DFT results

KLaO2 in R-3m, gap: HSE06, wavelength: 589, thickness: 500 by r2SCAN with independent particles and HSE06's gap, at long wavelengths => long-wave refractive index by independent particles 1.84, long-wave birefringence by independent particles 0.092
Ba4CaS5 in R-3m, gap: HSE06, wavelength: 589, thickness: 500 by r2SCAN+rVV10 with independent particles and HSE06's gap, at long wavelengths => long-wave refractive index by independent particles 2.12, long-wave birefringence by independent particles 0.006
K13Fe4O17 in P-1, gap: HSE06, wavelength: 589, thickness: 500 by r2SCAN+U with independent particles and HSE06's gap, at long wavelengths => long-wave refractive index by independent particles 1.82, long-wave birefringence by independent particles 0.080
RbICl in I4/mmm, gap: HSE06, wavelength: 589, thickness: 500 by r2SCAN+rVV10 with independent particles and HSE06's gap, at long wavelengths => long-wave refractive index by independent particles 1.93, long-wave birefringence by independent particles 0.797